First-principles data

With r2SCAN meta-GGA, we obtain for Sr3Cs2Ge2Si6 in R-3m a magnetic moment of 0.00 μB per formula unit. Calculations on CoMnFeO4 in C2/c with r²SCAN+U yield a magnetic moment of 2.00 μB per formula unit.